Task: estimate the TM result for β-gallium oxide (-2.4% biaxial strain in the (100) plane).
Answer: computed energy band gap 2.54 eV
In the lab, unstrained Ga2O3 (C2/m) shows a band gap of 4.9 eV (direct).